DFT results

AgAuCaSiGe in C222<sub>1</sub> by LDA (remark: doubtful: it includes the strain energy of another functional's geometry) => enthalpy of mixing ΔH<sub>mix</sub> from the I-4m2 end members CaAuAgGe<sub>2</sub> and CaAuAgSi<sub>2</sub> -1.071 meV atom⁻¹